DFT results

Q: What does r2SCAN meta-GGA give for trigonal CaCO3 (P321, #150)?
A: The cell volume V is 184.9 Å³ and the number of formula units Z is 3.

Q: What does PET-OMAD-S+D3(BJ) (machine-learned potential) give for triclinic lanthanum lutetium scandium oxide (La4Lu3ScO12) (P-1, #2)?
A: The unit cell volume is 279.6 Å³, the number of formula units Z is 1 and the volume per atom is 13.98 Å³.

Q: What does rVV10 give for monoclinic hafnium platinum selenide (HfPtSe4) (P2/m, #10)?
A: The conventional cell volume is 144.7 Å³, the number of formula units Z is 1 and the volume per atom is 24.12 Å³.

Task: estimate the WC result for cubic lithium arsenide (Li3As) (Fm-3m, #225).
Answer: unit-cell volume (16 atoms) 230.7 Å³

Q: What does r2SCAN meta-GGA give for monoclinic calcium silver germanide (Ca2Ag3Ge2) (C2/m, #12)?
A: The unit cell volume is 296.7 Å³ and the number of atoms in the cell is 14.

Task: estimate the HISS result for cubic V-Cu compound VCu7 (Fm-3m, #225).
Answer: cell volume 405.9 Å³ and number of atoms in the cell 32

Q: What does DFT (PBEsol) give for monoclinic magnesium zinc nickel oxide (Mg2ZnNiO4) (Pm, #6)?
A: The unit cell volume is 92.93 Å³, the number of formula units Z is 1 and the volume per atom is 11.62 Å³.

Task: estimate the HSE06 hybrid DFT result for cubic Ag-Cu compound AgCu (Pm-3m, #221).
Answer: cell volume V 29.91 Å³, number of formula units Z 1 and volume per atom 14.96 Å³

Task: estimate the DFT-LDA result for CsCdTlCl6 (P312).
Answer: conventional cell volume (9 atoms) 290.0 Å³

Task: estimate the r2SCAN+rVV10 result for orthorhombic tin oxide (Sn3O4) (Pbcn, #60).
Answer: conventional cell volume (28 atoms) 448.0 Å³

Task: estimate the rev-vdW-DF2 result for tetragonal zinc cadmium lead oxide (Zn2CdPbO4) (P4mm, #99) (remark: doubtful).
Answer: volume of the conventional unit cell 122.7 Å³, number of atoms in the cell 8 and volume per atom 15.34 Å³

Q: What does MACE-MPA-0 (machine-learned potential) give for monoclinic SrSnHgO2Cl2 (Cm, #8)?
A: The volume of the conventional unit cell (Z = 2) is 313.9 Å³ and the volume per atom is 22.42 Å³.

Task: estimate the DFT (PBEsol) result for triclinic GaAlSbAs (P1, #1).
Answer: unit cell volume (4 atoms) 103.2 Å³

Task: estimate the DFT (PBEsol) result for monoclinic CuGeF4 (C2/c, #15).
Answer: cell volume (24 atoms) 313.2 Å³

Q: What does r2SCAN meta-GGA give for monoclinic scandium nickel silicide (Sc3NiSi3) (C2/m, #12)?
A: The unit cell volume (28 atoms) is 466.5 Å³.

Task: estimate the r2SCAN meta-GGA result for NiPt7Si4 (P-42m).
Answer: cell volume 180.7 Å³ and number of atoms in the cell 12

Task: estimate the DFT-LDA result for cubic barium zinc molybdenum oxide (Ba2ZnMoO6) (Fm-3m, #225).
Answer: unit-cell volume (Z = 4) 507.7 Å³ and volume per atom 12.69 Å³

Q: What does DFT (PBEsol) give for cubic Ti-Co-Hg compound TiCo2Hg (Fm-3m, #225)?
A: The conventional cell volume is 214.2 Å³ and the number of atoms in the cell is 16.

Q: What does r2SCAN+rVV10 give for orthorhombic Bi2OS2 (Ibam, #72)?
A: The unit cell volume (Z = 4) is 433.0 Å³.

Q: What does r2SCAN meta-GGA give for Ruddlesden-Popper SrGd2Al2O7?
A: The cell volume V (Z = 2) is 271.0 Å³ and the volume per atom is 11.29 Å³.

Task: estimate the Stillinger-Weber (force field) result for rhombohedral Hg2SeTe (R3m, #160).
Answer: volume of the unit cell (hexagonal axes) 370.1 Å³, number of atoms in the cell 12 and volume per atom 30.84 Å³

Q: What does r2SCAN meta-GGA give for K4CuV5O15Cl (P4)?
A: The unit cell volume (26 atoms) is 427.4 Å³.

Task: estimate the r2SCAN+rVV10 result for trigonal lithium cerium phosphide (Li2CeP2) (P-3m1, #164).
Answer: volume of the conventional unit cell 98.40 Å³ and number of formula units Z 1

Task: estimate the r2SCAN meta-GGA result for tetragonal beryllium silver tin sulfide (BeAg2SnS4) (I-42m, #121).
Answer: unit-cell volume (16 atoms) 337.9 Å³ and volume per atom 21.12 Å³